Simulation summary

We ran r2SCAN+rVV10 on enargite-type Cu3PS4 and found that its density is 4.29 g/cm³, its energy above competing phases is -70 meV/atom and its cohesive energy is 3.91 eV/atom.